DFT results

PrAsTe [#62] by r²SCAN+rVV10 → mass density 6.88 g/cm3, energy relative to competing phases -74 meV atom⁻¹
Mn$_6$GeSi [#123] by r2SCAN → mass density 7.19 g/cm3, energy relative to competing phases 0 meV atom⁻¹, cohesive energy 3.71 eV per atom, DOS(E$_F$) 0.43 per eV per atom
Na$_4$Eu(CN$_2$)$_3$ [#229] by r2SCAN → mass density 3.02 g/cm3, energy relative to competing phases 14 meV atom⁻¹, cohesive energy 4.82 eV per atom
β-GeS$_2$, no spin by r²SCAN+rVV10 → mass density 2.93 g/cm3, cohesive energy 3.80 eV per atom; vs measured: GeS2 (phase not stated): cohesive energy = 3.63 eV per atom (heats of formation); GeS2 (α (high-temperature form), P21/c): density = 2.935 g/cm³
Cr$_3$B$_4$ [#71] by r2SCAN → mass density 5.76 g/cm3, energy relative to competing phases 10 meV atom⁻¹, cohesive energy 5.39 eV per atom, DOS(E$_F$) 0.43 per eV per atom; vs measured: density = 5.76 g/cm³ (theoretical density)
BaSn$_3$O$_4$ [#164] by r2SCAN → mass density 4.94 g/cm3, energy relative to competing phases 216 meV atom⁻¹, cohesive energy 4.57 eV per atom
Ti6IrSn [Pm-3] by r2SCAN → mass density 7.46 g/cm3
PdCuZn2 [P4/mmm] by r2SCAN → mass density 9.44 g/cm3
HfGe [P21/m] by r2SCAN → mass density 11.49 g/cm3, energy relative to competing phases 11 meV atom⁻¹, cohesive energy 5.80 eV per atom, DOS(E$_F$) 0.20 per eV per atom
NaAl(PO4)F [C2/c] by r²SCAN+rVV10 → mass density 3.36 g/cm3, energy relative to competing phases -33 meV atom⁻¹, cohesive energy 5.58 eV per atom; vs measured: density = 3.29 g/cm³ (lacroixite, monoclinic)
Sc2Ga3N5 [Pmn21] by r2SCAN → mass density 5.20 g/cm3, energy relative to competing phases 224 meV atom⁻¹, cohesive energy 5.09 eV per atom
non-crystalline Si$_{0.52}$Al$_{0.3}$B$_{0.1}$Ba$_{0.08}$O$_{1.72}$ by r²SCAN+rVV10 (remark: a learned potential made the glass) → ρ 2.74 g/cm3
non-crystalline Ge$_{0.41}$As$_{0.2}$Te$_{0.31}$Se$_{0.08}$ by r²SCAN+rVV10 (remark: a learned potential made the glass) → ρ 5.20 g/cm3
Co$_3$Rh$_8$Ga$_5$ [#221] by r2SCAN → mass density 10.58 g/cm3, energy relative to competing phases 7 meV atom⁻¹, cohesive energy 4.97 eV per atom, DOS(E$_F$) 0.53 per eV per atom
LaMg$_2$AsS$_5$ [#4] by r²SCAN+rVV10 → mass density 3.64 g/cm3, energy relative to competing phases 43 meV atom⁻¹, cohesive energy 4.41 eV per atom
Sr$_4$CoN$_3$ [#10] by r2SCAN → mass density 4.02 g/cm3, energy relative to competing phases 41 meV atom⁻¹, cohesive energy 3.93 eV per atom, DOS(E$_F$) 0.25 per eV per atom
Y3FeCo6Ni2 [R-3m] by r2SCAN → mass density 7.52 g/cm3
Pd$_6$Cu$_2$AgZn$_3$ [#2] by r2SCAN → mass density 10.39 g/cm3, average nearest-neighbor distance ⟨d$_{NN}$⟩ 2.597 angstrom, length of lattice vector a 5.582 angstrom, length of lattice vector b 5.927 angstrom, lattice parameter c 6.013 angstrom, mean Cu–neighbor distance (12 nearest neighbors) 2.714 angstrom
non-crystalline SiYTaO$_x$N$_y$ (Si:Y:Ta = 55:35:10, O:N = 90:10) by a learned potential → ρ 4.029 g/cm3, atomic density (N) 72.800 atoms/nm³, average cation coordination 5.046
EuCo2P2 [I4/mmm] by r2SCAN → mass density 7.15 g/cm3
In$_8$Ga$_7$MoF$_{32}$ [#6] by r2SCAN → mass density 4.56 g/cm3, energy relative to competing phases 56 meV atom⁻¹, cohesive energy 4.02 eV per atom
Cu$_2$Sn$_2$O$_5$ [#1] by r²SCAN+rVV10 → mass density 6.67 g/cm3, energy relative to competing phases 81 meV atom⁻¹, cohesive energy 4.67 eV per atom, DOS(E$_F$) 0.06 per eV per atom
Ta3O7F [Cmmm] by r2SCAN → mass density 8.44 g/cm3, energy relative to competing phases -1 meV atom⁻¹, cohesive energy 7.22 eV per atom
TaVW [#129] by r2SCAN → mass density 14.62 g/cm3, energy relative to competing phases 126 meV atom⁻¹, cohesive energy 6.89 eV per atom, DOS(E$_F$) 0.99 per eV per atom